First-principles data

monoclinic InCrF₄ (C2/c, No. 15)
functional: r2SCAN+U
stiffness matrix element C44: 59.4 GPa
stiffness matrix element C55: 21.7 GPa
stiffness matrix element C66: 26.7 GPa
stiffness matrix element C15: 7.2 GPa
stiffness matrix element C25: 0.3 GPa
stiffness matrix element C35: -15.0 GPa